| Compound | Space group | System | Functional | Remark | Result |
|---|---|---|---|---|---|
| CuY3SiS7 | #173 | - | r2SCAN | - | largest longitudinal piezoelectric stress constant 1.52 C m⁻²; maximum longitudinal piezoelectric strain coefficient 30.7 pC/N; maximum shear piezoelectric response d_shear 34.2 pC/N; hydrostatic d coefficient magnitude 7.0 pC/N; maximum longitudinal piezoelectric voltage coefficient g_33* 149 mV m/N; maximum thickness-mode electromechanical coupling coefficient k_t² 14.3 % |
| hexagonal lanthanum oxide | - | Li interstitial migration, +1 charge state | RPA+ on r2SCAN's orbitals | The lowest form's or the saddle's largest moves, in the smaller cell and then in HSE06, add up to over 0.8 Å, so HSE06's value is less sure; this method missed its lab check | barrier height for (0 0 1) in-plane migration 0.47 eV |
| Tl3PaPu2S6 | C2/m | - | r2SCAN+rVV10 | - | electronic density of states N(E_F) with SO coupling 0.51 per eV per atom |
| Gd-Bi compound Gd5Bi3 | #193 | - | r2SCAN+rVV10 | - | ρ_calc 9.88 g/cm³; formation energy with respect to competing phases 0 meV atom⁻¹; cohesive energy (E_coh) 4.55 eV/atom; DOS(E_F) 0.37 per eV per atom |